First-principles data

Compound  Space group  Method  Conventional cell volume [Å³]  Number of atoms in the cell
Li4Pd  C2/m  r2SCAN meta-GGA  163.7  10